Calculated properties

NaSi2P3 (space group C2/c, no. 15) / the study of doping limits (r2SCAN, against HSE06's band edges) / p-type Fermi level limit above E_v 0.31 eV / n-type Fermi-level pinning position below the conduction band edge -0.49 eV / doping limit (lesser of n-type and p-type) -0.49 eV
hafnium tin oxide Hf3SnO8 (space group P1, no. 1) / the study of doping limits (r2SCAN, against HSE06's band edges) / p-type Fermi level limit above E_v 1.06 eV / n-type Fermi-level pinning position below the conduction band edge 0.92 eV
gallium telluride Ga2Te3 (space group Imm2, no. 44) / the study of doping limits (r2SCAN, against HSE06's band edges) / p-type Fermi level limit above E_v -0.53 eV / n-type Fermi-level pinning position below the conduction band edge 0.27 eV